First-principles data

Task: estimate the r2SCAN result for Ru2Ge3 (Pbcn).
Answer: molar heat capacity at constant volume at 50 K 26.0 J/(mol K), molar heat capacity at constant volume at 100 K 69.5 J/(mol K), molar heat capacity at constant volume at 200 K 105.0 J/(mol K), molar heat capacity at constant volume at 298 K 115.0 J/(mol K), molar heat capacity at constant volume at 600 K 122.0 J/(mol K) and molar heat capacity at constant volume at 1000 K 124.0 J/(mol K)